Simulation summary

* CeLi$_2$As$_2$ [P-3m1, No. 164]: r2SCAN meta-GGA E$_{form}$ -1.15 eV atom⁻¹
* PdTaTi [P4/nmm, No. 129]: r2SCAN meta-GGA Ta quadrupolar coupling magnitude 475 MHz, position of the highest-frequency peak in the tantalum NQR spectrum 102 MHz, palladium electric field gradient (V$_{zz}$) -3.29 ×10²¹ V/m², η$_Q$(Pd) 0.00, Pd quadrupolar coupling magnitude 52.5 MHz, position of the highest-frequency peak in the palladium NQR spectrum 15.7 MHz
* CaBe2Ge2-type Ir$_2$LaSi$_2$: r2SCAN meta-GGA resistivity temperature coefficient α at 300 K 0.36 % per K, specific electrical resistance at 77 K 8.3 μΩ·cm, electrical resistivity ρ at 300 K of a 8 nm wire oriented along the most favourable of the three axes 46 μΩ·cm, current-weighted average electron MFP ⟨ℓ⟩ at 300 K 3.3 nm, Drude scattering time τ at 300 K 6.5 fs, Wiedemann–Franz electronic thermal conductivity at 300 K 15 W/mK
* chalcopyrite GaAlAs2 [I-42d], C on As's site, in the growth that favours it most: r2SCAN with HSE06 band edges formation energy (charge 0, Fermi level at VBM) 2.18 eV, formation energy (charge -1, Fermi level at VBM) 2.24 eV
* MgS$_2$ [Pa-3, No. 205]: r2SCAN meta-GGA square root of the per-axis mean-square displacement (MSD) of Mg at 0 K 0.058 angstrom, square root of the per-axis mean-square displacement (MSD) of S at 0 K 0.051 angstrom
* HfSSe [P2]: rev-vdW-DF2 (remark: doubtful: it relaxed to a cell whose proportions differ from the given one's by over 8%) bulk elastic modulus 21 GPa
* Y2PtGa [P21/m]: r2SCAN meta-GGA avg. Bader vol. (Y) 16.4 Å3, avg. Bader vol. (Pt) 32.1 Å3, avg. Bader vol. (Ga) 26.9 Å3
* Ca$_2$GeB$_2$O$_7$ [P-42$_1$m, No. 113], T = 300 K: r2SCAN meta-GGA a-axis lattice thermal conductivity 7.6 W/mK, b-direction phonon thermal conductivity k$_{ph}$ 7.6 W/mK, lattice thermal conductivity along the c axis 6.2 W/mK
* Ba2IrTaO6 [Fm-3m], (100) surface: DFT (PBEsol) (remark: may be polar) E$_{surf}$ 1.34 J m⁻²
* CrSn2V3(PO4)6 [P1]: HSE06 hybrid DFT calculated E$_g$ 1.49 eV
* BCl [P4$_2$/nmc, No. 137], P = 1 GPa: rVV10 calculated smallest direct gap 2.995 eV
* Al$_5$V$_4$ [I4/mmm, No. 139]: r2SCAN meta-GGA magnetic moment 0.00 Bohr magnetons per atom